DFT results

According to r²SCAN, Sr₄GaRuO₈ in Cmmm has an rms atomic displacement of strontium per Cartesian direction at 0 K of 0.039 Å, an rms atomic displacement of gallium per Cartesian direction at 0 K of 0.035 Å, an rms atomic displacement of ruthenium per Cartesian direction at 0 K of 0.029 Å and an rms atomic displacement of oxygen per Cartesian direction at 0 K of 0.060 Å.
According to r2SCAN+rVV10, K₂SrCeSe₄ in P2/m has an rms atomic displacement of potassium per Cartesian direction at 0 K of 0.063 Å, an rms atomic displacement of strontium per Cartesian direction at 0 K of 0.044 Å, an rms atomic displacement of cerium per Cartesian direction at 0 K of 0.036 Å and an rms atomic displacement of selenium per Cartesian direction at 0 K of 0.046 Å.